DFT results

- tetragonal NiCoSi4 [P4/mmm, no. 123]: PBEsol unit cell volume (6 atoms) 75.89 Å³
- orthorhombic PdCuS2 [Pmna, no. 53]: MS-PBEl unit cell volume 148.5 Å³, number of formula units Z 2